r²SCAN predicts that monoclinic LuBiO4 (space group C2/c) has a Lu root mean square displacement (1D RMSD) at 298 K of 0.067 Å, a Bi root mean square displacement (1D RMSD) at 298 K of 0.065 Å and an O root mean square displacement (1D RMSD) at 298 K of 0.084 Å. r²SCAN predicts that cubic Y3Al5S12 (space group Ia-3d) has an Y root mean square displacement (1D RMSD) at 298 K of 0.088 Å, an Al root mean square displacement (1D RMSD) at 298 K of 0.084 Å and a S root mean square displacement (1D RMSD) at 298 K of 0.085 Å. r²SCAN gives tetragonal LaAgOTe (space group P4/nmm) an Ag root mean square displacement (1D RMSD) at 298 K of 0.140 Å, a La root mean square displacement (1D RMSD) at 298 K of 0.082 Å, an O root mean square displacement (1D RMSD) at 298 K of 0.090 Å and a Te root mean square displacement (1D RMSD) at 298 K of 0.100 Å. r²SCAN gives Pb2(CO3)F2 (space group Pbcn) a Pb root mean square displacement (1D RMSD) at 298 K of 0.111 Å, a C root mean square displacement (1D RMSD) at 298 K of 0.112 Å, an O root mean square displacement (1D RMSD) at 298 K of 0.147 Å and a F root mean square displacement (1D RMSD) at 298 K of 0.131 Å. r2SCAN+rVV10 predicts that triclinic SrAg2SnSeS3 (space group P1) has an Ag root mean square displacement (1D RMSD) at 298 K of 0.164 Å, a Sr root mean square displacement (1D RMSD) at 298 K of 0.140 Å, a Sn root mean square displacement (1D RMSD) at 298 K of 0.112 Å, a Se root mean square displacement (1D RMSD) at 298 K of 0.125 Å and a S root mean square displacement (1D RMSD) at 298 K of 0.127 Å. r²SCAN gives orthorhombic perovskite strontium stannate (space group Pnma) a Sr root mean square displacement (1D RMSD) at 298 K of 0.082 Å, a Sn root mean square displacement (1D RMSD) at 298 K of 0.053 Å and an O root mean square displacement (1D RMSD) at 298 K of 0.087 Å. r²SCAN gives monoclinic LaY3Sc4O12 (space group Pm) a La root mean square displacement (1D RMSD) at 298 K of 0.070 Å, an Y root mean square displacement (1D RMSD) at 298 K of 0.074 Å, a Sc root mean square displacement (1D RMSD) at 298 K of 0.063 Å and an O root mean square displacement (1D RMSD) at 298 K of 0.083 Å. r2SCAN+U gives hexagonal yttrium manganite (space group P6_3cm) an Y root mean square displacement (1D RMSD) at 298 K of 0.063 Å, a Mn root mean square displacement (1D RMSD) at 298 K of 0.069 Å and an O root mean square displacement (1D RMSD) at 298 K of 0.072 Å. r²SCAN gives orthorhombic rubidium tetrafluoroberyllate (space group Pnma) a Rb root mean square displacement (1D RMSD) at 298 K of 0.133 Å, a Be root mean square displacement (1D RMSD) at 298 K of 0.115 Å and a F root mean square displacement (1D RMSD) at 298 K of 0.150 Å. r²SCAN predicts that cubic Li4Ga3Si3O12Br (space group P-43n) has a Li root mean square displacement (1D RMSD) at 298 K of 0.121 Å, a Ga root mean square displacement (1D RMSD) at 298 K of 0.081 Å, a Si root mean square displacement (1D RMSD) at 298 K of 0.076 Å, an O root mean square displacement (1D RMSD) at 298 K of 0.094 Å and a Br root mean square displacement (1D RMSD) at 298 K of 0.136 Å. r²SCAN gives Ga5O7(OH) (space group P63mc) a Ga root mean square displacement (1D RMSD) at 298 K of 0.062 Å, an O root mean square displacement (1D RMSD) at 298 K of 0.070 Å and a H root mean square displacement (1D RMSD) at 298 K of 0.167 Å. r²SCAN gives rhombohedral RbLaO2 (space group R-3m) a Rb root mean square displacement (1D RMSD) at 298 K of 0.124 Å, a La root mean square displacement (1D RMSD) at 298 K of 0.079 Å and an O root mean square displacement (1D RMSD) at 298 K of 0.097 Å. r²SCAN gives tetragonal Zr8C4O (space group P-4m2) a Zr root mean square displacement (1D RMSD) at 298 K of 0.062 Å, a C root mean square displacement (1D RMSD) at 298 K of 0.066 Å and an O root mean square displacement (1D RMSD) at 298 K of 0.074 Å. r²SCAN gives tetragonal BaPr2PdO5 (space group P4/mbm) a Ba root mean square displacement (1D RMSD) at 298 K of 0.099 Å, a Pr root mean square displacement (1D RMSD) at 298 K of 0.066 Å, a Pd root mean square displacement (1D RMSD) at 298 K of 0.062 Å and an O root mean square displacement (1D RMSD) at 298 K of 0.095 Å. r²SCAN predicts that tetragonal gadolinium pyrosilicate (space group P4_12_12) has a Gd root mean square displacement (1D RMSD) at 298 K of 0.066 Å, a Si root mean square displacement (1D RMSD) at 298 K of 0.063 Å and an O root mean square displacement (1D RMSD) at 298 K of 0.084 Å. r²SCAN predicts that monoclinic Li3Gd(BO3)2 (space group P2_1/c) has a Li root mean square displacement (1D RMSD) at 298 K of 0.108 Å, a Gd root mean square displacement (1D RMSD) at 298 K of 0.071 Å, a B root mean square displacement (1D RMSD) at 298 K of 0.078 Å and an O root mean square displacement (1D RMSD) at 298 K of 0.089 Å. r2SCAN+U gives monoclinic bismuth chromite a Bi root mean square displacement (1D RMSD) at 298 K of 0.075 Å, a Cr root mean square displacement (1D RMSD) at 298 K of 0.057 Å and an O root mean square displacement (1D RMSD) at 298 K of 0.085 Å. r²SCAN predicts that Ba2(C3O3N3)(OCN) (space group P-1) has a Ba root mean square displacement (1D RMSD) at 298 K of 0.108 Å, a C root mean square displacement (1D RMSD) at 298 K of 0.107 Å, an O root mean square displacement (1D RMSD) at 298 K of 0.129 Å and a N root mean square displacement (1D RMSD) at 298 K of 0.121 Å. r²SCAN gives CuMg2(PO4)2 (space group P-1) a Cu root mean square displacement (1D RMSD) at 298 K of 0.080 Å, a Mg root mean square displacement (1D RMSD) at 298 K of 0.081 Å, a P root mean square displacement (1D RMSD) at 298 K of 0.067 Å and an O root mean square displacement (1D RMSD) at 298 K of 0.085 Å. r²SCAN predicts that Ag4(SO4)Te (space group P213) has an Ag root mean square displacement (1D RMSD) at 298 K of 0.154 Å, a Te root mean square displacement (1D RMSD) at 298 K of 0.123 Å, a S root mean square displacement (1D RMSD) at 298 K of 0.113 Å and an O root mean square displacement (1D RMSD) at 298 K of 0.152 Å. r²SCAN predicts that monoclinic calcium carbide-III has a Ca root mean square displacement (1D RMSD) at 298 K of 0.104 Å and a C root mean square displacement (1D RMSD) at 298 K of 0.122 Å. r²SCAN gives Sr2NF (space group R-3m) a Sr root mean square displacement (1D RMSD) at 298 K of 0.087 Å, a N root mean square displacement (1D RMSD) at 298 K of 0.093 Å and a F root mean square displacement (1D RMSD) at 298 K of 0.134 Å. r2SCAN+U predicts that tetragonal AlMoO(PO4)2 (space group P4/ncc) has an Al root mean square displacement (1D RMSD) at 298 K of 0.086 Å, a Mo root mean square displacement (1D RMSD) at 298 K of 0.078 Å, a P root mean square displacement (1D RMSD) at 298 K of 0.080 Å and an O root mean square displacement (1D RMSD) at 298 K of 0.121 Å. r²SCAN predicts that rhombohedral Mg2MnAl3S8 (space group R-3m) has a Mg root mean square displacement (1D RMSD) at 298 K of 0.097 Å, a Mn root mean square displacement (1D RMSD) at 298 K of 0.090 Å, an Al root mean square displacement (1D RMSD) at 298 K of 0.096 Å and a S root mean square displacement (1D RMSD) at 298 K of 0.095 Å.